Computed values

r2SCAN run on Ir2CuAl8 (space group Immm) finished: resistivity times mean free path along worst axis = 45.8 ×10⁻¹⁶ Ω m²
r2SCAN run on Ba3Ag2In (space group Cmmm) finished: resistivity times mean free path along worst axis = 33.5 ×10⁻¹⁶ Ω m²
r2SCAN run on Nb2FeIr5 (space group Amm2) finished: resistivity times mean free path along worst axis = 25.3 ×10⁻¹⁶ Ω m²
r2SCAN run on ScTa4C5 (space group R-3m) finished: resistivity times mean free path along worst axis = 15.0 ×10⁻¹⁶ Ω m²
r2SCAN run on SrCaNi10 (space group Pmmm) finished: resistivity times mean free path along worst axis = 13.6 ×10⁻¹⁶ Ω m², spin polarisation of current = 16 %
r2SCAN run on Ba2Mg6Au3 (space group P-62m) finished: resistivity times mean free path along worst axis = 24.5 ×10⁻¹⁶ Ω m²
r2SCAN run on Fe2Ni9Al (space group P4/mmm) finished: resistivity times mean free path along worst axis = 14.3 ×10⁻¹⁶ Ω m², spin polarisation of current = 61 %
r2SCAN+rVV10 run on Ba6PSe2Br3 (space group C2/m) finished: resistivity times mean free path along worst axis = 35.7 ×10⁻¹⁶ Ω m²
r2SCAN run on YNiAl (space group P-62m) finished: resistivity times mean free path along worst axis = 17.3 ×10⁻¹⁶ Ω m²
r2SCAN run on Pt3Ga2Bi (space group Cmcm) finished: resistivity times mean free path along worst axis = 17.1 ×10⁻¹⁶ Ω m²
r2SCAN run on ScPd7P2 (space group I4/mmm) finished: resistivity times mean free path along worst axis = 26.0 ×10⁻¹⁶ Ω m²
r2SCAN run on IrPt6Zn (space group C2/m) finished: resistivity times mean free path along worst axis = 11.3 ×10⁻¹⁶ Ω m², spin polarisation of current = 5 %
r2SCAN run on La3Cu2AgIn3 (space group P-62m) finished: resistivity times mean free path along worst axis = 35.9 ×10⁻¹⁶ Ω m²
r2SCAN+rVV10 run on La4PSeS2 (space group P2/m) finished: resistivity times mean free path along worst axis = 23.1 ×10⁻¹⁶ Ω m²
r2SCAN run on Pd5Cu3 (space group Cmmm) finished: resistivity times mean free path along worst axis = 8.77 ×10⁻¹⁶ Ω m²
r2SCAN run on MgZr6Sb2 (space group P-62m) finished: resistivity times mean free path along worst axis = 40.2 ×10⁻¹⁶ Ω m²
r2SCAN run on Au2NbAl (space group P4/mmm) finished: resistivity times mean free path along worst axis = 13.6 ×10⁻¹⁶ Ω m²
r2SCAN run on MgPd8Cu2 (space group C2/m) finished: resistivity times mean free path along worst axis = 17.6 ×10⁻¹⁶ Ω m²
r2SCAN run on YCoAl (space group P-62m) finished: resistivity times mean free path along worst axis = 50.3 ×10⁻¹⁶ Ω m²
r2SCAN run on Zr4ZnAlC2 (space group P-6m2) finished: resistivity times mean free path along worst axis = 57.1 ×10⁻¹⁶ Ω m²
r2SCAN run on Ba2MgAl3Ge4 (space group P-4m2) finished: resistivity times mean free path along worst axis = 254 ×10⁻¹⁶ Ω m²
r2SCAN+rVV10 run on AuSe3 (space group Pnma) finished: resistivity times mean free path along worst axis = 144 ×10⁻¹⁶ Ω m²
r2SCAN run on La3Ni3Si7 (space group Amm2) finished: resistivity times mean free path along worst axis = 80.0 ×10⁻¹⁶ Ω m²
r2SCAN run on Ba2Ag2Au3 (space group Cmcm) finished: resistivity times mean free path along worst axis = 45.1 ×10⁻¹⁶ Ω m²